{"formula": "BaPTe₃", "sg": "P2₁/c", "xc": "DFT-HSE06", "high-frequency dielectric constant": 7.76, "refr. index": 2.79, "optical anisotropy Δn": 0.109, "reflectivity below the band gap": 0.222, "electronic polarizability [Å³ per formula unit]": 28.9}
{"formula": "LuYO₃", "sg": "C2", "xc": "DFT-HSE06", "high-frequency dielectric constant": 3.58, "refr. index": 1.89, "optical anisotropy Δn": 0.002, "reflectivity below the band gap": 0.095, "electronic polarizability [Å³ per formula unit]": 7.95}
{"formula": "Ga₂SiTe", "sg": "I-42d", "xc": "HSE06+D3", "high-frequency dielectric constant": 11.28, "frequency of the lowest Γ-point optical mode [1/cm]": 61, "highest Γ-point phonon frequency including LO–TO splitting [1/cm]": 433}
{"formula": "CrTiF₆", "sg": "P-1", "xc": "r²SCAN+U and HSE06", "high-frequency dielectric constant": 2.53, "ε_ion": 3.44, "refr. index": 1.59, "optical anisotropy Δn": 0.059, "reflectivity below the band gap": 0.052, "electronic polarizability [Å³ per formula unit]": 8.07}
{"formula": "K₃GeO₃(NH₂)", "sg": "P-1", "xc": "DFT-r2SCAN", "high-frequency dielectric constant": 2.64, "ε_ion": 4.07, "refr. index": 1.62, "optical anisotropy Δn": 0.010, "reflectivity below the band gap": 0.056, "electronic polarizability [Å³ per formula unit]": 12.4}
{"formula": "MgCd₄Se₅", "sg": "I-4", "xc": "r²SCAN and r²SCAN+rVV10", "high-frequency dielectric constant": 5.87, "ε_ion": 3.13, "refr. index": 2.42, "optical anisotropy Δn": 0.001, "reflectivity below the band gap": 0.173, "electronic polarizability [Å³ per formula unit]": 41.2}
{"formula": "zinc(II) oxide (ZnO)", "sg": "P3m1", "xc": "DFT-r2SCAN", "high-frequency dielectric constant": 4.42, "ε_ion": 4.74, "refr. index": 2.10, "optical anisotropy Δn": 0.009, "reflectivity below the band gap": 0.126, "electronic polarizability [Å³ per formula unit]": 3.00, "experiment": "ZnO (P63mc): electronic permittivity 3.7 (optical frequencies), refractive index 1.99 (at 589 nm); ZnO (zincite, P63mc): size of the birefringence 0.016 (at 589 nm, natural crystal, 99.63% ZnO)"}
{"formula": "zircon-type erbium orthovanadate", "xc": "DFT-HSE06", "high-frequency dielectric constant": 3.78, "frequency of the lowest Γ-point optical mode [1/cm]": 107, "highest Γ-point phonon frequency including LO–TO splitting [1/cm]": 996}
{"formula": "La₄Ti₃O₁₂", "sg": "R-3", "xc": "DFT-PBEsol", "high-frequency dielectric constant": 6.10, "frequency of the lowest Γ-point optical mode [1/cm]": 83, "highest Γ-point phonon frequency including LO–TO splitting [1/cm]": 747, "mean infrared-active phonon frequency [1/cm]": 133}
{"formula": "BaNi2(PO4)2", "sg": "R-3", "xc": "PBEsol+U", "high-frequency dielectric constant": 3.41, "ε_ion": 6.57, "refr. index": 1.85, "optical anisotropy Δn": 0.041, "reflectivity below the band gap": 0.088, "electronic polarizability [Å³ per formula unit]": 16.4}
{"formula": "potassium pentafluorobismuthate(III) (K₂BiF₅)", "sg": "Pnma", "xc": "DFT-r2SCAN", "high-frequency dielectric constant": 2.34, "ε_ion": 6.75, "refr. index": 1.53, "optical anisotropy Δn": 0.057, "reflectivity below the band gap": 0.044, "electronic polarizability [Å³ per formula unit]": 10.2}
{"formula": "NiCoTeO₆", "sg": "P4₂nm", "xc": "PBEsol+U", "high-frequency dielectric constant": 12.0, "ε_ion": 8.87, "refr. index": 3.46, "optical anisotropy Δn": 0.110, "reflectivity below the band gap": 0.304, "electronic polarizability [Å³ per formula unit]": 17.0}
{"formula": "AgRhS₂", "sg": "R-3m", "xc": "DFT-HSE06", "high-frequency dielectric constant": 9.53, "refr. index": 3.09, "optical anisotropy Δn": 0.206, "reflectivity below the band gap": 0.261, "electronic polarizability [Å³ per formula unit]": 13.7}
{"formula": "orthorhombic scandium molybdate", "xc": "DFT-HSE06", "high-frequency dielectric constant": 3.00, "refr. index": 1.73, "optical anisotropy Δn": 0.030, "reflectivity below the band gap": 0.072, "electronic polarizability [Å³ per formula unit]": 29.5}
{"formula": "cubic rubidium hexafluoromanganate(IV)", "xc": "r²SCAN+U and HSE06", "high-frequency dielectric constant": 2.12, "ε_ion": 2.78, "refr. index": 1.46, "optical anisotropy Δn": 0.000, "reflectivity below the band gap": 0.034, "electronic polarizability [Å³ per formula unit]": 9.85, "experiment": "Rb2MnF6 (hexagonal, K2MnF6 type, P63mc): refractive index 1.5 (approximate, mean of weakly birefringent crystal)"}
{"formula": "BaAgPdF₆", "sg": "P1", "xc": "DFT-HSE06", "high-frequency dielectric constant": 3.04, "refr. index": 1.74, "optical anisotropy Δn": 0.083, "reflectivity below the band gap": 0.073, "electronic polarizability [Å³ per formula unit]": 12.4}
{"formula": "kyanite (Al2SiO5)", "sg": "P-1", "xc": "DFT-HSE06", "high-frequency dielectric constant": 2.89, "refr. index": 1.70, "optical anisotropy Δn": 0.015, "reflectivity below the band gap": 0.067, "electronic polarizability [Å³ per formula unit]": 6.78, "experiment": "refractive index 1.72 (kyanite, at 589 nm, mineral), size of the birefringence 0.016 (kyanite, single crystal, at 589 nm)"}